Simulation summary

Q: What does r²SCAN give for the hafnium tin oxide HfSnO$_{4}$ (Pmn2$_{1}$)?
A: The unit cell volume (Z = 2) is 122.9 Å³.